compound; space group; functional; result
Ba8PdN2; C2/m; r²SCAN+rVV10; "shortest Ba–N bond length 2.45 Å; shortest Ba–Pd bond length 3.11 Å"
Ba3ZnB5O10(PO4); Pmn21; r²SCAN; "Fröhlich coupling constant α for electrons 3.24; electron polaron binding energy 165 meV; electron-polaron mass m_pol 1.2 m_0; effective longitudinal optical phonon frequency 49 meV"
Cs2LiSbBr6; Fm-3m; derived from HSE06, and from the study of self-trapping (r²SCAN+rVV10, with the carrier's self-interaction removed), with any spin-orbit correction; calculated separation of the self-trapped hole level from the CBM (any SOC correction included in the gap) 1.65 eV
Ca2MgPt4Ge3; P-4m2; r²SCAN; "plasma frequency 4.14 eV; RMS Fermi velocity 4.73 ×10⁵ m/s; resistivity–mean free path product (ρλ) 14.4 ×10⁻¹⁶ Ω m²; minimum plasma frequency 3.25 eV; largest principal plasma frequency 4.51 eV; resistivity–mean free path product along the best axis 11.6 ×10⁻¹⁶ Ω m²"